DFT results

| compound | space group | case | theory | result |
|---|---|---|---|---|
| AlNaK2O3 | C2/m, No. 12 | - | hybrid DFT (HSE06) | theoretical smallest direct gap 4.57 eV |
| GaF | P4/nmm, No. 129 | no spin | hybrid DFT (HSE06) | theoretical smallest direct gap 2.92 eV; theoretical density 4.21 g cm⁻³ |
| Cs2LiAlH6 | P-3m1 | - | hybrid DFT (HSE06) | theoretical smallest direct gap 3.79 eV; theoretical energy gap including spin-orbit interaction 3.74 eV |
| Cr3LiCs2F12 | R-3m, No. 166 | - | hybrid DFT (HSE06) | theoretical smallest direct gap 4.84 eV |
| Mn2MgO8 | P-3m1, No. 164 | - | hybrid DFT (HSE06) | theoretical smallest direct gap 2.84 eV; theoretical energy gap including spin-orbit interaction 2.74 eV |
| LaRbGe2Cl8 | P-1, No. 2 | - | hybrid DFT (HSE06) | theoretical smallest direct gap 4.58 eV; theoretical energy gap including spin-orbit interaction 4.45 eV |
| PtSnO4 | Pmn21 | - | hybrid DFT (HSE06) | theoretical smallest direct gap 2.67 eV |
| ternesite (Ca5Si2O12S) | - | - | hybrid DFT (HSE06) | theoretical smallest direct gap 6.22 eV; theoretical energy gap including spin-orbit interaction 6.20 eV |
| PaFrBr6 | R-3m, No. 166 | - | hybrid DFT (HSE06) | theoretical smallest direct gap 3.35 eV; theoretical energy gap including spin-orbit interaction 3.09 eV; theoretical smallest direct gap including spin–orbit coupling (SOC) 3.09 eV |
| AlBe2LiGe4S8Cl8 | Cc, No. 9 | - | hybrid DFT (HSE06) | theoretical smallest direct gap 3.73 eV |
| Ta2FeCa2O8 | C2/c, No. 15 | - | hybrid DFT (HSE06) | theoretical smallest direct gap 3.42 eV; theoretical energy gap including spin-orbit interaction 3.36 eV |
| CdMgS2 | P-4m2, No. 115 | - | hybrid DFT (HSE06) | theoretical smallest direct gap 3.15 eV |